According to r2SCAN, the neutral arsenic vacancy in LaCo2AsN in Cmcm (μ_As at the As-rich limit) has a formation energy of 3.21 eV.
According to PBEsol, MgNi2Al in Fm-3m has a bulk modulus of 134 GPa.